DFT results

formula  symmetry  system  theory  remark  result
palladium metaarsenate  P$\bar{3}$1m  -  r2SCAN  -  density 6.15 g/cm³
tetragonal potassium chromium trifluoride  -  -  r2SCAN  -  density 3.37 g/cm³; cohesive energy 4.27 eV/atom
K$_{4}$PbO$_{4}$  P$\bar{1}$  species: O2, start: crystal  PBE  -  energy to give off O2 3.41 eV per molecule; mass that the first step gives off as O2 3.7 %
ordered GeS$_{0.25}$Se$_{0.25}$Te$_{0.5}$  Pm  shear strain of +3.38% between the [100] and [010] directions  rev-vdW-DF2  doubtful: the gap is so narrow that the bands may be inverted  hole mass (harmonic mean over directions) 0.192 m_e